Calculated properties

compound  symmetry  theory  result
In₃O₃N  Ima2  r2SCAN  cell volume V 384.7 Å³; number of formula units Z 4
Na₂Bi₂O₂SSe  P4mm  r2SCAN  unit cell volume 153.2 Å³; number of atoms in the cell 8
2H-BaMnO₃  P6₃/mmc  PET-OMat-S (machine-learned potential)  volume of the unit cell 144.1 Å³; number of formula units Z 2; volume per atom 14.41 Å³
YAgCu  I4mm  PBEsol  conventional cell volume 112.6 Å³; number of formula units Z 2; volume per atom 18.77 Å³
GdPb₃  R-3m  PBEsol  cell volume (hexagonal axes) 334.7 Å³; number of atoms in the cell 12; volume per atom 27.89 Å³
YNbAl₄  F-43m  r2SCANh  volume of the unit cell 424.9 Å³; number of formula units Z 4
SnWO₅  I4mm  PBE  volume of the unit cell (Z = 2) 267.7 Å³
VP2  C2/m  r2SCAN  conventional cell volume 163.4 Å³; number of atoms in the cell 12
Y4Cu3Zn  P4/mmm  PBEsol  unit cell volume 164.0 Å³; number of atoms in the cell 8; volume per atom 20.50 Å³
Sr₂ZrRuO₆  P4/mmm  SevenNet-l3i5 (machine-learned potential)  unit cell volume (10 atoms) 136.4 Å³
KSrPuCl6  P-31c  r2SCAN+U  unit cell volume (18 atoms) 613.3 Å³; volume per atom 34.07 Å³
W₂MoO₉  P-3m1  PBEsol  unit cell volume 164.0 Å³; number of formula units Z 1
InGaSb₂  P3m1  PBE+D3  volume of the unit cell 131.4 Å³; number of formula units Z 1
marcasite-type RuAs₂  -  PBEsol  volume of the unit cell (6 atoms) 99.72 Å³
GeSn₃O₄  Cm  rev-vdW-DF2  conventional cell volume 274.2 Å³; number of formula units Z 2; volume per atom 17.14 Å³
Sr₂RhVO₆  I4/m  r2SCAN+U  volume of the conventional unit cell 232.4 Å³; number of atoms in the cell 20